DFT results

orthorhombic Li2CdCl2Br2 [Cmmm]
functional: MS1
unit cell volume (14 atoms): 324.4 Å³
volume per atom: 23.17 Å³

orthorhombic Hf2ZrTiSi2 [Fmm2]
functional: PBEsol
unit cell volume: 423.6 Å³
number of formula units Z: 4
volume per atom: 17.65 Å³

tetragonal Pd5Cu [P4/mmm]
functional: SevenNet-l3i5 (machine-learned potential)
unit cell volume (6 atoms): 88.90 Å³

tetragonal NaMn2InTe4 [I-42m]
functional: PBE+U
unit cell volume: 582.5 Å³
number of atoms in the cell: 16

Cs2Cu2HfSe4 [C222]
functional: r²SCAN+rVV10
unit cell volume: 501.7 Å³
number of formula units Z: 2

Sc3Ga [Pm-3m]
functional: PBEsol
unit cell volume: 80.69 Å³
number of formula units Z: 1

tetragonal lithium chlorite (LiClO2) [P4_2/ncm]
functional: r²SCAN+rVV10
unit cell volume: 218.6 Å³
number of formula units Z: 4

monoclinic CoZr3S6 [Cm]
functional: r2SCAN
unit cell volume: 412.4 Å³
number of formula units Z: 2

cubic Cr4AgZnS8 [F-43m]
functional: PET-OMat-S (machine-learned potential)
unit cell volume: 1029 Å³
number of formula units Z: 4

monoclinic Sr2Ca2Mg2P2BiSb [Cm]
functional: PBEsol
unit cell volume: 562.7 Å³
number of formula units Z: 2

rhombohedral CuPdSn6 [R-3]
functional: SG4
unit cell volume (hexagonal axes): 554.8 Å³
number of formula units Z: 3

cubic MgPtGe [F-43m]
functional: PBEsol
unit cell volume (12 atoms): 219.1 Å³

hexagonal WRh3 [P6_3/mmc]
functional: SOGGA
unit cell volume (Z = 2): 110.0 Å³

trigonal BaCu2 [P-3m1]
functional: r2SCAN
unit cell volume (Z = 2): 161.5 Å³

K3InCl6 [Fm-3m]
functional: PET-OMat-S+D3(BJ) (machine-learned potential)
unit cell volume: 1267 Å³
number of formula units Z: 4

LiCuO2 [Cmme]
functional: r²SCAN+rVV10
unit cell volume (Z = 4): 152.3 Å³
volume per atom: 9.520 Å³

triclinic Al2Ge2O7 [P-1]
functional: r2SCAN
unit cell volume (22 atoms): 200.2 Å³

cubic ZrPdSn [F-43m]
functional: LDA
unit cell volume: 244.0 Å³
number of atoms in the cell: 12

tetragonal NbPt2 [I4/mmm]
functional: r2SCAN
unit cell volume (6 atoms): 97.41 Å³

AgHg2AlSe4 [I-42m]
functional: PET-OMat-S (machine-learned potential)
unit cell volume: 447.6 Å³
number of formula units Z: 2

rhombohedral caesium oxide (Cs2O) [R-3m]
functional: PBE+D3
remark: doubtful: it relaxed to a cell whose proportions differ from the given one's by over 8%
unit cell volume (hexagonal axes, Z = 3): 297.6 Å³

orthorhombic Ti2MnB2 [Cmmm]
functional: HSE06
unit cell volume: 103.2 Å³
number of atoms in the cell: 10
volume per atom: 10.32 Å³

hexagonal LuAgSi [P-62m]
functional: rev-vdW-DF2
unit cell volume (9 atoms): 170.2 Å³

rhombohedral Mg4Ga3B6 [R-3m]
functional: r2SCAN
unit cell volume (hexagonal axes, Z = 6): 943.0 Å³

rhombohedral ordered GaAs0.6Sb0.4 [R3m]
functional: HISS
unit cell volume (hexagonal axes, 30 atoms): 741.7 Å³

rhombohedral CdSnS2 [R3m]
functional: PBEsol
unit cell volume (hexagonal axes, 12 atoms): 339.1 Å³

tetragonal lithium tantalate (LiTaO3) [P4/mbm]
functional: PBEsol
unit cell volume (Z = 2): 113.1 Å³

tetragonal AcIrGaSn2 [P4/nmm]
functional: BEEF-vdW
unit cell volume: 250.7 Å³
number of atoms in the cell: 10

inverse Heusler Ti2FeGa
functional: r2SCAN
unit cell volume: 220.1 Å³
number of atoms in the cell: 16

Sr2NiCu [P63/mmc]
functional: r²SCAN+rVV10
unit cell volume (8 atoms): 235.2 Å³

PtCu3Al4 [P4/mmm]
functional: PBEsol
unit cell volume: 106.7 Å³
number of atoms in the cell: 8
volume per atom: 13.33 Å³

orthorhombic HfNbTi2O8 [C222]
functional: PBEsol
unit cell volume: 297.3 Å³
number of atoms in the cell: 24